DFT results

formula; space group; system; functional; remark; result
Au0.25Ta0.75; Im-3m, cubic; substitutionally disordered alloy; r²SCAN; -; "average NN distance d(Ta–Ta) 2.84 angstrom; average Ta–Au nearest-neighbor distance 2.85 angstrom; average NN distance d(Au–Au) 2.88 angstrom"
Na4Dy3PuS8; R-3m; -; r²SCAN; -; "nearest-neighbour Dy–S distance 2.75 angstrom; nearest-neighbour Pu–S distance 2.79 angstrom; nearest-neighbour Na–S distance 2.89 angstrom"
trigonal barium praseodymium phosphide Ba3Pr4P5; P-3m1, trigonal; -; r2SCAN+rVV10; "4f moments left out; the magnetic order is undecided"; "largest atomic magnetic moment 0.11 μB; μ0M 0.03 T; magnitude of the spin polarisation of the Fermi-level density of states 1 %"
triclinic manganese titanium vanadium oxide MnTiV2O6; P1, triclinic; -; r2SCAN+U; -; "C11 314 GPa; C12 161 GPa; C13 137 GPa; C22 314 GPa; C23 140 GPa; C33 293 GPa"
orthorhombic tellurium dioxide (TeO2); Pnma, orthorhombic; -; r2SCAN+rVV10; -; "mh* along b 1.3 m0; hole effective mass along a 2.9 m0; effective hole mass along the crystallographic c axis 7.2 m0"
rhombohedral HgCdTeSe; R3m, rhombohedral; V_Se; HSE; further charges may be stable; "ε(0/2+) − Ev 0.30 eV; Ec − ε(0/2+) 0.11 eV"
PrZnSbO; P4/nmm; (001) surface, ending in half a plane of Zn over Sb; r²SCAN; 4f levels left out; theoretical band gap at the surface 0.00 eV
trigonal TaMoS3Se; P-3m1, trigonal; neutral V_S (site 1 of 3), 36-atom cell, from the pure elements; PET-OMat-S (machine-learned potential); doubtful: it includes the strain energy of another functional's geometry; E_f 2.9 eV
tetragonal Hf-Zr-Pd compound Hf3ZrPd12; P4/mmm, tetragonal; -; r²SCAN; -; "Hf 5d partial density of states at the Fermi level per eV per Hf atom 0.22; Zr 4d partial density of states at the Fermi level per eV per Zr atom 0.56; Pd 4d partial density of states at the Fermi level per eV per Pd atom 0.037"
hexagonal barium mercury selenide BaHgSe; P6_3/mmc, hexagonal; -; HSE; -; theoretical E_gap 0.7 eV
orthorhombic Ca-Au-Sn compound Ca3Au4Sn4; Immm, orthorhombic; -; r²SCAN; -; density of states at the Fermi energy 0.37 per eV per atom
PbNiIn2O6; R3; -; r2SCAN+U; -; "In 5s orbital occupancy per atom 0.6; mean energy of the filled indium 5s states measured from the valence band edge -4.85 eV; In 5p orbital occupancy per atom 0.7; mean energy of the filled indium 5p states measured from the valence band edge -3.18 eV; O 2p orbital occupancy per atom 4.9; mean energy of the filled oxygen 2p states measured from the valence band edge -2.29 eV"